Simulation summary

SrAl4Sb2O12 in I4/m, #87 | r²SCAN | electronic permittivity 3.25 | ionic permittivity 9.44 | refractive index 1.80 | birefringence 0.044 | reflectance below the gap 0.082 | electronic polarisability 21.5 Å³ per formula unit